Calculated properties

Na₅HF₄ [C2/m, No. 12] (+1% biaxial strain in (010), no Poisson relaxation) was studied in HSE, where its mean nearest-neighbour distance equals 2.334 Å, its shortest Na nearest-neighbour distance equals 2.325 Å and its distance from Na to its farthest first-shell neighbor equals 2.375 Å.

MgPbF₆ [Fm3̄m, No. 225] was studied in HSE, where its enthalpy of formation equals -2.6 eV/atom.

Within r²SCAN, ScYN₂ [Pmmn, No. 59] is found to have a V/N of 13 Å3/atom.

Within r2SCAN+rVV10, melt-quenched amorphous Se₅₇As₂₁In₁₇Ag₅ (remark: a learned potential made the glass) is found to have an optical dielectric constant of 9.23 and a relative permittivity ε_r (static) of 18.2.